At2Pb, free-standing 2D crystal, bilayer, parallel stacking, At over Pb by SCAN+rVV10 -> bilayer binding energy 0.183 J/m²